Simulation summary

crystal  symmetry  measured  method  result
W2Ga2Al2Si  C2/m  -  r²SCAN  rigidity modulus 110 GPa; Young's modulus of elasticity 272 GPa
cesium tetrafluorobromate  Immm  -  r²SCAN  rigidity modulus 4.9 GPa; Young's modulus of elasticity 13.5 GPa; Poisson coefficient 0.38; ρ 4.07 g/cm³; K 17.8 GPa; universal elastic anisotropy (AU) 5.5
NbBrCl3  C2/m  -  r2SCAN+rVV10  rigidity modulus 9.5 GPa; Young's modulus of elasticity 24.3 GPa; Poisson coefficient 0.28; ρ 3.61 g/cm³; K 15.8 GPa; universal elastic anisotropy (AU) 4.3
MgPdF6  R-3  density 4.21 g/cm³ (LiSbF6 type, X-ray)  r²SCAN  rigidity modulus 32.8 GPa; Young's modulus of elasticity 76.9 GPa; Poisson coefficient 0.17; ρ 4.23 g/cm³; K 35.3 GPa; universal elastic anisotropy (AU) 2.7
CaHfN2  R-3m  -  r²SCAN  rigidity modulus 141.3 GPa; Young's modulus of elasticity 337 GPa
ScZrP  Pnma  -  r²SCAN  rigidity modulus 67.7 GPa; Young's modulus of elasticity 171 GPa; Poisson coefficient 0.27; ρ 5.07 g/cm³; K 121 GPa
Pr(SO4)Cl  P21/c  -  r²SCAN  rigidity modulus 29.8 GPa; Young's modulus of elasticity 77.1 GPa; Poisson coefficient 0.29; ρ 4.24 g/cm³; K 60.6 GPa; universal elastic anisotropy (AU) 0.24
Ta2Co3Ni  R-3m  -  r²SCAN  rigidity modulus 98 GPa; Young's modulus of elasticity 256 GPa
La4RhSi5O18  P1  -  r²SCAN  rigidity modulus 34 GPa; Young's modulus of elasticity 89 GPa
Ti2Ni3Cu3  Pmm2  -  r²SCAN  rigidity modulus 70 GPa; Young's modulus of elasticity 186 GPa
BiSb2Te3  P-3m1  -  r2SCAN+rVV10  rigidity modulus 20.9 GPa; Young's modulus of elasticity 51.7 GPa; Poisson coefficient 0.24; ρ 6.95 g/cm³; K 30.3 GPa; universal elastic anisotropy (AU) 2.1
NaCaCl3  R-3  -  r2SCAN+rVV10  rigidity modulus 11 GPa; Young's modulus of elasticity 28 GPa
MgCuIn2  Cmcm  -  r²SCAN  rigidity modulus 27.5 GPa; Young's modulus of elasticity 72.6 GPa; Poisson coefficient 0.32; ρ 6.56 g/cm³; K 66.8 GPa; universal elastic anisotropy (AU) 0.93
L-Mg2NF  -  -  r2SCAN+rVV10  rigidity modulus 79 GPa; Young's modulus of elasticity 192 GPa
Ta3Pd  Cmmm  -  r²SCAN  rigidity modulus 59.0 GPa; Young's modulus of elasticity 162 GPa; Poisson coefficient 0.37; ρ 15.8 g/cm³; K 207 GPa; universal elastic anisotropy (AU) 1.1
Sr2LaCuNi2Mo2O12  P21  -  r2SCAN+U  rigidity modulus 57 GPa; Young's modulus of elasticity 151 GPa